With r2SCAN + spin-orbit coupling, we obtain for CaRuVO6 in P-31c, no. 163 an orbital moments (spins along [1 0 −0.01], V) of 0.002 μB and an orbital moments (spins along [1 0 −0.01], O) of 0.003 μB. With r2SCAN meta-GGA, we obtain for Ir2NiCuAl6 in Amm2, no. 38 an energy of formation of -0.62 eV per atom. With r2SCAN+rVV10, we obtain for Tl3AgTe2 in P21/c a calculated band gap of 0.75 eV. Calculations on BaSrHgSn in F-43m, no. 216 with DFT (PBEsol) yield a longitudinal speed of sound in a polycrystal of 2.984 km/s, a transverse speed of sound in a polycrystal of 1.755 km/s and an elastic Debye temperature of 179.4 K.